Computed values

Formula & Symmetry & Method & Result \\
\hline
strontium molybdate(VI) (SrMoO$_4$) & P2$_1$/c & r2SCAN & electron Frohlich coupling 8.55; mean longitudinal polar phonon 40 meV \\
La2Be2GeO7 & P-421m & r2SCAN & electron Frohlich coupling 2.18; electron polaron binding 148 meV; electron polaron mass 0.87 m_e; hole Frohlich coupling 4.61; hole polaron binding 326 meV; hole polaron mass 8.3 m_e \\
chalcopyrite NaPN$_2$ & I$\bar{4}$2d & r2SCAN & electron Frohlich coupling 1.93; electron polaron binding 174 meV; electron polaron mass 1.3 m_e; mean longitudinal polar phonon 86 meV \\
B$_8$O & Cm & r2SCAN & electron Frohlich coupling 0.160; electron polaron binding 18 meV; electron polaron mass 1.0 m_e; hole Frohlich coupling 0.124; hole polaron binding 14 meV; hole polaron mass 0.58 m_e \\
RhTe6Br3 & R-3c & r²SCAN+rVV10 and r²SCAN & electron Frohlich coupling 1.00; electron polaron binding 15 meV; electron polaron mass 0.45 m_e; hole Frohlich coupling 1.40; hole polaron binding 21 meV; hole polaron mass 1.1 m_e \\
marcasite-type FeP2 & Pnnm & r2SCAN & electron Frohlich coupling 0.372; electron polaron binding 21 meV; electron polaron mass 1.3 m_e; hole Frohlich coupling 0.503; hole polaron binding 29 meV; hole polaron mass 2.6 m_e \\
LiSmP$_4$O$_{12}$ & C2/c & r2SCAN & electron Frohlich coupling 2.41; electron polaron binding 173 meV; electron polaron mass 0.87 m_e; hole Frohlich coupling 13.9; mean longitudinal polar phonon 69 meV \\
magnesium selenite (MgSeO$_3$) & Pnma & r2SCAN & electron Frohlich coupling 3.30; electron polaron binding 238 meV; hole Frohlich coupling 3.87; hole polaron binding 283 meV; hole polaron mass 6.9 m_e \\
ordered Hf$_{0.875}$Zr$_{0.125}$O$_2$ & P$\bar{1}$ & r2SCAN & electron Frohlich coupling 2.93; electron polaron binding 244 meV; electron polaron mass 3.6 m_e; hole Frohlich coupling 3.65; hole polaron binding 309 meV \\
Lu2Mo4O15 & P21/c & r2SCAN & electron Frohlich coupling 4.75; electron polaron binding 274 meV; mean longitudinal polar phonon 54 meV \\
MgNb$_4$O$_{10}$ & P1 & r2SCAN & electron Frohlich coupling 1.39; electron polaron binding 106 meV; hole Frohlich coupling 1.93; hole polaron binding 145 meV; hole polaron mass 3.5 m_e; mean longitudinal polar phonon 73 meV \\
Au$_2$In$_2$Se$_3$S & C2 & r²SCAN+rVV10 and r²SCAN & electron Frohlich coupling 1.11; electron polaron binding 19 meV; mean longitudinal polar phonon 16 meV \\
Sr$_6$GaN$_5$ & P6$_3$/mcm & r2SCAN & electron Frohlich coupling 1.15; electron polaron binding 57 meV; electron polaron mass 0.41 m_e; hole Frohlich coupling 3.06; hole polaron binding 154 meV; hole polaron mass 4.4 m_e \\
thallic fluoride (TlF$_3$) & Pnma & r2SCAN & electron Frohlich coupling 2.17; electron polaron binding 92 meV; electron polaron mass 0.48 m_e; hole Frohlich coupling 11.2; mean longitudinal polar phonon 41 meV \\
ordered ZnSe$_{0.25}$S$_{0.75}$ & P$\bar{4}$3m & r2SCAN & electron Frohlich coupling 0.504; electron polaron binding 20 meV; electron polaron mass 0.20 m_e; hole Frohlich coupling 1.00; hole polaron binding 40 meV; hole polaron mass 0.94 m_e \\
Mg$_2$ZnO$_3$ & Cmc2$_1$ & r2SCAN & electron Frohlich coupling 1.24; electron polaron binding 101 meV; electron polaron mass 0.43 m_e; hole polaron binding 349 meV; mean longitudinal polar phonon 80 meV \\